1. Cu3In (space group P63/mmc): DFT (PBEsol) volume of the unit cell 109.6 Å³, number of formula units Z 2, volume per atom 13.70 Å³
2. Mn(SO4)2 (space group P-3): r²SCAN+U+rVV10 volume of the unit cell (11 atoms) 127.7 Å³, volume per atom 11.61 Å³
3. LaIrSe2S (space group Pnma): HSE06+D3 volume of the unit cell (Z = 4) 405.4 Å³
4. Na3La3Mo20S46 (space group P1): r²SCAN+rVV10 volume of the unit cell (72 atoms) 1391 Å³, volume per atom 19.32 Å³